DFT results

compound	space group	theory	wavenumber of the lowest-lying optical phonon at the Brillouin zone centre (negative if imaginary) [cm⁻¹]	linear CTE α_avg (300 K) [ppm/°C]	Grüneisen parameter at 300 K	heat capacity Cp at 300 K [J/(mol K)]	entropy S at T = 298.15 K [J/(mol K)]
monoclinic PbSnSi₂O₈	C2/m, #12	DFT-r2SCAN	97.81	5.144	1.302	208.6	180.5